DFT-r2SCAN gives strontium pyroniobate (Sr₂Nb₂O₇) in C2/m an isochoric heat capacity CV at T = 50 K of 48 J/(mol K), an isochoric heat capacity CV at T = 100 K of 109 J/(mol K), an isochoric heat capacity CV at T = 200 K of 179 J/(mol K), an isochoric heat capacity CV at T = 298 K of 214 J/(mol K), an isochoric heat capacity CV at T = 600 K of 254 J/(mol K) and an isochoric heat capacity CV at T = 1000 K of 266 J/(mol K). Experimentally, Sr2Nb2O7 (Cmc21) has a heat capacity of 216.6 J/(mol K) (298.15 K).
PBEsol+DMFT predicts that Ni7Mg in Fm-3m has a γel of 100.56 mJ/(mol K²).